Computed values

PET-OMat-S (machine-learned potential) predicts that ordered Cd0.25Zn0.75Te (P-43m, no. 215) has a minimum optical phonon frequency ω_min at the Γ point (imaginary modes negative) of 42.07 cm^-1.

DFT (r2SCAN) gives Rb3H6TeO6Cl3 (R-3c, no. 167) an average electron effective mass of 0.96 m_e.

r²SCAN with HSE06 band edges gives the point defect Cl_O in MgGa2O4 (P4122, no. 91) (Wyckoff 8d, x = 0.01, y = 0.26, z = 0.75, optimal growth conditions for forming this defect) (remark: further charges may be stable) a formation energy (charge +1, Fermi level at VBM) of -1.35 eV.

DFT (r2SCAN) predicts that TiCu2Au (F-43m, no. 216) has an imaginary part of the interband dielectric function at 3 eV of 13 and an imaginary part of the interband dielectric function at 5 eV of 7.4.

DFT (r2SCAN) gives BiCu2O2(AsO4) (Pnma, no. 62) a one-dimensional rms displacement of Bi atoms at 298 K of 0.084 angstrom, a one-dimensional rms displacement of Cu atoms at 298 K of 0.085 angstrom, a one-dimensional rms displacement of As atoms at 298 K of 0.074 angstrom and a one-dimensional rms displacement of O atoms at 298 K of 0.098 angstrom.

DFT (r2SCAN) gives VCrC (P21/c, no. 14) an elastic tensor component C11 of 371 GPa, an elastic tensor component C12 of 94.5 GPa, an elastic tensor component C13 of 116 GPa, an elastic tensor component C22 of 367 GPa, an elastic tensor component C23 of 121 GPa and an elastic tensor component C33 of 399 GPa.

r²SCAN+rVV10 gives SiH on ZrSe2 an adhesion energy of 8.69 meV/Å^2, a vdW gap width of 2.72 angstrom and an interface dipole energy of -0.0409 eV.

DFT (r2SCAN) gives TaNb2C3 (C2/m) a CIELAB lightness L* of 73, an a* value of 4, a b* value of 16 and a C*ab of 17.

HSE06 with spin–orbit coupling gives Bi2MgSe4 (R-3m) a Sa (undoped, 300 K) of -485 μV/K, a Sa (undoped, 600 K) of -275 μV/K, a Sa (undoped, 900 K) of -191 μV/K, an intrinsic c-axis thermopower at 300 K of 218 μV/K, an intrinsic c-axis thermopower at 600 K of 173 μV/K and an intrinsic c-axis thermopower at 900 K of 165 μV/K.

r²SCAN with spin–orbit coupling gives Sr3Ga2P4 (Pnnm) (remark: The undoped crystal's own electrons and holes change the coefficient by 10 μV/K or more up to 10¹⁹ per cm³ at 900 K, and the second set's often at heavier doping and lower temperature too. Those values hang on the gap, and on giving electrons and holes the same relaxation time. r2SCAN usually makes a gap too narrow. HSE06 gives these bands a gap of 1.20 eV) a Sa (undoped, 600 K) of -531 μV/K, a Sa (undoped, 900 K) of -322 μV/K, a b-axis Seebeck coefficient αb (undoped, T = 600 K) of 356 μV/K, a b-axis Seebeck coefficient αb (undoped, T = 900 K) of 214 μV/K, an intrinsic c-axis thermopower at 600 K of -203 μV/K and an intrinsic c-axis thermopower at 900 K of -181 μV/K.

r²SCAN with spin–orbit coupling predicts that conduction electrons in ZnIn2TeSe3 (P1, no. 1) has a Seebeck coefficient S at T = 300 K and doping concentration 1e+18 cm⁻³ of -250 μV/K, a Seebeck coefficient S at T = 300 K and doping concentration 1e+19 cm⁻³ of -92 μV/K and a Seebeck coefficient S at T = 300 K and doping concentration 1e+20 cm⁻³ of -29 μV/K.

r²SCAN+rVV10 shifted to the HSE06 gap gives BAsSe4 (I-4, no. 82) a zero-frequency electronic refractive index of 2.90, an electronic dielectric constant of 8.42, a refractive index at 589 nm of 3.57, a long-wavelength Δn of 0.114, an optical anisotropy Δn (589 nm) of 0.032 and a lowest photon energy with direct absorption coefficient α_dir ≥ 1 μm⁻¹ of 2.01 eV.